Calculated properties

We ran r²SCAN on Ni₉Ga₂As [P4/mmm] and found that its cell volume is 133.1 Å³ and its number of formula units Z is 1. When ZnCdSbN₃ [Cm] is calculated with r²SCAN, the cell volume is 693.7 Å³ and the number of atoms in the cell is 48. We ran r²SCAN on BaSrTh₂Sc₄Pt₂Ge₂N₂ [Pmma] and found that its cell volume is 621.9 Å³, its number of atoms in the cell is 28 and its volume per atom is 22.21 Å³. When CaPt₃Si [I4mm] is calculated with HSE03, the cell volume (Z = 2) is 177.9 Å³. We ran r²SCANh on vacancy-ordered double perovskite rubidium hexabromotellurate and found that its cell volume (36 atoms) is 1280 Å³. We ran r²SCAN+rVV10 on Cs₄ZnGe₃Cl₁₂ [R3m] and found that its cell volume (hexagonal axes) is 1767 Å³, its number of formula units Z is 3 and its volume per atom is 29.45 Å³. When TlBiS₂ (thallium bismuth sulfide) [Fd3̄m] is calculated with r²SCAN, the cell volume is 1729 Å³ and the number of formula units Z is 16. We ran r²SCAN+rVV10 on Mg₃SbAs [Pnma] and found that its cell volume (Z = 4) is 488.6 Å³. We ran r²SCAN on BaHf₄N₆ [Cmcm] and found that its cell volume is 595.3 Å³ and its number of formula units Z is 4. We ran r²SCAN on Ti3Sn8GeO16 [C222] and found that its cell volume is 852.9 Å³ and its number of atoms in the cell is 56. When CaNi₂Sn [Pmma] is calculated with r²SCAN, the cell volume is 145.5 Å³, the number of atoms in the cell is 8 and the volume per atom is 18.19 Å³. When GaAlS2Se [Cm] is calculated with LDA, the cell volume is 216.1 Å³ and the number of formula units Z is 2. We ran HSE06 on Ti₂Nb₃Ru₅ [P4/mmm] and found that its cell volume is 149.7 Å³ and its number of atoms in the cell is 10. We ran GFN1-xTB (tight binding) on WMo3S8 [Pmm2] (remark: doubtful: it relaxed to a cell whose proportions differ from the given one's by over 8%) and found that its cell volume (12 atoms) is 210.9 Å³. When Ta₁₆CuS₄ [P4̄2m] is calculated with r²SCAN, the cell volume (Z = 1) is 365.6 Å³. When MgPt2Zn3 [P6/mmm] is calculated with PET-OMat-S (machine-learned potential), the cell volume is 100.1 Å³, the number of formula units Z is 1 and the volume per atom is 16.69 Å³. We ran LDA on In₂Ga₃As₅ [R3m] and found that its cell volume (hexagonal axes) is 731.1 Å³ and its number of atoms in the cell is 30. When Sc₃Pd₂Cu [P4/mmm] is calculated with HSE03, the cell volume (Z = 1) is 107.1 Å³ and the volume per atom is 17.85 Å³. We ran r²SCAN+U on LiCoO₂ (lithium cobalt oxide) [I4̄2d] and found that its cell volume is 172.2 Å³, its number of formula units Z is 4 and its volume per atom is 10.76 Å³. When TaRh₂ [Cmmm] is calculated with optB88-vdW, the cell volume is 182.8 Å³ and the number of formula units Z is 4. When Ti4Al2CO [P-3m1] is calculated with r²SCAN, the cell volume is 106.9 Å³, the number of atoms in the cell is 8 and the volume per atom is 13.36 Å³. When Sr2CuIrIn4 [Amm2] is calculated with r²SCAN, the cell volume is 388.5 Å³, the number of atoms in the cell is 16 and the volume per atom is 24.28 Å³. When ScZrS [P4/nmm] is calculated with HSE06, the cell volume is 120.2 Å³, the number of atoms in the cell is 6 and the volume per atom is 20.04 Å³. We ran r²SCAN+rVV10 on CaTi₂N₃ [P3̄m1] and found that its cell volume is 64.08 Å³ and its number of formula units Z is 1.